Computed values

Within DFT-r2SCAN, Zr4IrCu (space group I422) is found to have a unscreened plasma energy of free electrons of 2.56 eV, a least unscreened plasma energy over polarisations of 2.41 eV, a lowest plasmon of 8.89 eV, a plasmonic quality −ε1/ε2 at 633 nm of 0.25, a sunlight absorbed by an opaque piece of 36 % and a daylight through a 10 nm film of 22 %.